Calculated properties

1. Pt2La2O5 in P4_2/m, at a temperature of 300 K: r²SCAN a-axis κph within one 100 nm crystallite 4.0 W/(m K), lattice thermal conductivity along the b axis within a single 100 nm grain 4.0 W/(m K), lattice contribution to the thermal conductivity along c within one grain of size 100 nm 7.5 W/(m K)
2. Bi2Ni4Zr3Sb2 in I-42m, at a temperature of 300 K: r²SCAN a-axis κph within one 100 nm crystallite 3.7 W/(m K), lattice thermal conductivity along the b axis within a single 100 nm grain 3.7 W/(m K), lattice contribution to the thermal conductivity along c within one grain of size 100 nm 3.0 W/(m K)
3. RuSiP3O11 in R-3c, at a temperature of 300 K: r²SCAN a-axis κph within one 100 nm crystallite 3.2 W/(m K), lattice thermal conductivity along the b axis within a single 100 nm grain 3.2 W/(m K), lattice contribution to the thermal conductivity along c within one grain of size 100 nm 3.6 W/(m K)
4. PaYSe4 in C2/m, at a temperature of 600 K: r²SCAN+rVV10 a-axis κph within one 100 nm crystallite 1.1 W/(m K), lattice thermal conductivity along the b axis within a single 100 nm grain 3.1 W/(m K), lattice contribution to the thermal conductivity along c within one grain of size 100 nm 2.6 W/(m K)
5. WCuBa2O6 in I4/mmm, at a temperature of 600 K: r²SCAN a-axis κph within one 100 nm crystallite 2.7 W/(m K), lattice thermal conductivity along the b axis within a single 100 nm grain 2.7 W/(m K), lattice contribution to the thermal conductivity along c within one grain of size 100 nm 1.6 W/(m K)
6. MgTeO4 in P2_1/c, at a temperature of 300 K: r²SCAN a-axis κph within one 100 nm crystallite 8.0 W/(m K), lattice thermal conductivity along the b axis within a single 100 nm grain 11 W/(m K), lattice contribution to the thermal conductivity along c within one grain of size 100 nm 15 W/(m K)
7. W2LuCsO8 in P2/c, at a temperature of 600 K: r²SCAN a-axis κph within one 100 nm crystallite 0.51 W/(m K), lattice thermal conductivity along the b axis within a single 100 nm grain 1.1 W/(m K), lattice contribution to the thermal conductivity along c within one grain of size 100 nm 1.8 W/(m K)
8. ScGaB2O6 in R-3, at a temperature of 300 K: r²SCAN a-axis κph within one 100 nm crystallite 10 W/(m K), lattice thermal conductivity along the b axis within a single 100 nm grain 10 W/(m K), lattice contribution to the thermal conductivity along c within one grain of size 100 nm 7.3 W/(m K)
9. RhY2SbO7 in Imma, at a temperature of 600 K: r²SCAN a-axis κph within one 100 nm crystallite 2.7 W/(m K), lattice thermal conductivity along the b axis within a single 100 nm grain 3.1 W/(m K), lattice contribution to the thermal conductivity along c within one grain of size 100 nm 2.8 W/(m K)
10. LaKSiSe4 in P2_1, at a temperature of 300 K: r²SCAN+rVV10 a-axis κph within one 100 nm crystallite 0.62 W/(m K), lattice thermal conductivity along the b axis within a single 100 nm grain 0.66 W/(m K), lattice contribution to the thermal conductivity along c within one grain of size 100 nm 0.37 W/(m K)
11. YBiOS2 in P4/nmm, at 600 K: r²SCAN+rVV10 a-axis κph within one 100 nm crystallite 3.0 W/(m K), lattice thermal conductivity along the b axis within a single 100 nm grain 3.0 W/(m K), lattice contribution to the thermal conductivity along c within one grain of size 100 nm 0.60 W/(m K)
12. SnMg2GeN4 in Pmn2_1, at a temperature of 300 K: r²SCAN a-axis κph within one 100 nm crystallite 21 W/(m K), lattice thermal conductivity along the b axis within a single 100 nm grain 9.6 W/(m K), lattice contribution to the thermal conductivity along c within one grain of size 100 nm 16 W/(m K)